{"formula": "AgGa₃AsPSe₂", "sg": "P1", "xc": "PET-OMAD-S (machine-learned potential)", "cell volume V (24 atoms) [Å³]": 547.5}
{"formula": "Ba2InSbO6", "sg": "P4/mmm", "xc": "MACE-MPA-0 (machine-learned potential)", "cell volume V (10 atoms) [Å³]": 150.5, "volume per atom [Å³]": 15.05}
{"formula": "Mn₂FeAl₅", "sg": "Amm2", "xc": "SevenNet-l3i5 (machine-learned potential)", "cell volume V (Z = 4) [Å³]": 431.6}
{"formula": "SrHf2N3", "sg": "P-3m1", "xc": "r²SCAN+rVV10", "cell volume V [Å³]": 78.96, "number of formula units Z": 1, "volume per atom [Å³]": 13.16}
{"formula": "CaYSeS", "sg": "R3m", "xc": "HSE12s", "cell volume V (hexagonal axes) [Å³]": 277.5, "number of atoms in the cell": 12, "volume per atom [Å³]": 23.13}
{"formula": "Cd₄S₃Cl₂", "sg": "I4̄m2", "xc": "r²SCAN+rVV10", "cell volume V (18 atoms) [Å³]": 463.3}
{"formula": "ScOI", "sg": "Pmmn", "xc": "vdW-DF-cx", "cell volume V (6 atoms) [Å³]": 136.6}
{"formula": "Sc₂Co", "sg": "I4/mcm", "xc": "PBEsol", "cell volume V (12 atoms) [Å³]": 214.2}
{"formula": "Ca₃MnO₄", "sg": "C2/m", "xc": "r²SCAN+U", "cell volume V [Å³]": 208.5, "number of formula units Z": 2}
{"formula": "TiPO₄", "sg": "Cmcm", "xc": "PBEsol", "cell volume V (Z = 4) [Å³]": 255.2}
{"formula": "HfZr₂TiO₈", "sg": "Cmm2", "xc": "r²SCAN", "cell volume V [Å³]": 291.2, "number of formula units Z": 2}
{"formula": "Ir₃Cd₃AlAs", "sg": "Pmm2", "xc": "PBEsol", "cell volume V (8 atoms) [Å³]": 138.6}
{"formula": "Sr2MnOsO6", "sg": "I4/m", "xc": "r²SCAN", "cell volume V [Å³]": 242.2, "number of atoms in the cell": 20, "volume per atom [Å³]": 12.11}
{"formula": "K3AgTe5", "sg": "P2/m", "xc": "r²SCAN+rVV10", "cell volume V [Å³]": 330.5, "number of formula units Z": 1}
{"formula": "CrOsO₄", "sg": "Pnc2", "xc": "r²SCAN+U", "cell volume V [Å³]": 123.1, "number of formula units Z": 2}
{"formula": "K₄Sr(CN₂)₃", "sg": "Im3̄m", "xc": "r²SCAN", "cell volume V (Z = 2) [Å³]": 470.7, "volume per atom [Å³]": 16.81}
{"formula": "LaTiAl2O6", "sg": "I-42m", "xc": "PBE", "cell volume V [Å³]": 205.5, "number of atoms in the cell": 20, "volume per atom [Å³]": 10.28}
{"formula": "In2AsSb", "sg": "P-4m2", "xc": "r²SCAN", "cell volume V [Å³]": 127.1, "number of formula units Z": 1}
{"formula": "Na2BeSiO4", "sg": "I-4", "xc": "r²SCAN", "cell volume V (16 atoms) [Å³]": 168.0}
{"formula": "MnGeSe3", "sg": "R-3", "xc": "r²SCAN+rVV10", "cell volume V (hexagonal axes) [Å³]": 683.1, "number of atoms in the cell": 30}
{"formula": "CeNi₂P₂", "sg": "I4/mmm", "xc": "PBEsol", "cell volume V (10 atoms) [Å³]": 141.2}
{"formula": "InAlN₂", "sg": "P3m1", "xc": "PBE+D3", "cell volume V [Å³]": 52.11, "number of formula units Z": 1}
{"formula": "TiFeIrIn", "sg": "F4̄3m", "xc": "r²SCAN", "cell volume V (Z = 4) [Å³]": 236.8}
{"formula": "half-Heusler HfRhSb", "xc": "r²SCAN", "cell volume V (Z = 4) [Å³]": 245.9}
{"formula": "Ta3NbMo2", "sg": "I4/mmm", "xc": "MACE-MPA-0 (machine-learned potential)", "cell volume V [Å³]": 414.9, "number of formula units Z": 4}
{"formula": "CrMoN₂", "sg": "P3̄m1", "xc": "r²SCAN", "cell volume V (Z = 1) [Å³]": 37.48, "volume per atom [Å³]": 9.370}
{"formula": "Cu₃SbSe₄", "sg": "P4̄3m", "xc": "PET-OMat-S (machine-learned potential)", "cell volume V (8 atoms) [Å³]": 186.3, "volume per atom [Å³]": 23.29}
{"formula": "ZnAl2Si2", "sg": "Pmma", "xc": "r²SCAN", "cell volume V (Z = 16) [Å³]": 1388}
{"formula": "ZrRhP", "sg": "Pnma", "xc": "HSE06", "cell volume V [Å³]": 180.7, "number of atoms in the cell": 12}
{"formula": "RbKBaSnI₆", "sg": "R3", "xc": "MACE-MPA-0 (machine-learned potential)", "cell volume V (hexagonal axes, 30 atoms) [Å³]": 1548}
{"formula": "MnP4O12", "sg": "Pbcn", "xc": "r²SCAN+U", "cell volume V (68 atoms) [Å³]": 906.4, "volume per atom [Å³]": 13.33}
{"formula": "TiSn3S8", "sg": "R-3m", "xc": "r²SCAN", "cell volume V (hexagonal axes) [Å³]": 822.9, "number of atoms in the cell": 36}